Calculated properties

At the DFT-r2SCAN level, LaSc3Cu8 (P3m1, #156) shows a Cu 3d electron count per atom (filled states) of 9.7 and an occupied Cu 3d band centre relative to EF of -3.21 eV.
At the DFT-r2SCAN level, neutral Ga on the Zn site (Ga_Zn) (8-fold site) in Ca2Zn3InGa4 (P-4m2, #115) (30-atom cell, from the pure elements) shows a ΔEf of -0.06 eV.
At the r2SCAN+SOC level, In2GeS (R-3m, #166) shows an enthalpy of formation of -0.20 eV atom⁻¹.
At the DFT-r2SCAN level, Ba2LaRh9 (R-3m, #166) (remark: metallic, and in good metals electrons carry most of the heat) shows a Pugh's ductility index (B/G) of 3.39, a compressional wave velocity of 4.20 km s⁻¹, a transverse wave speed cT of 1.93 km s⁻¹, an average elastic wave velocity vm of 2.18 km s⁻¹, a ΘD of 243 K and a minimum lattice contribution to the thermal conductivity of 0.63 W/mK.